| compound | space group | theory | cell volume (Z = 2) [Å³] | volume per atom [Å³] |
|---|---|---|---|---|
| Y5Si3 | P63/mcm | vdW-DF3-opt2 | 386.9 | 24.18 |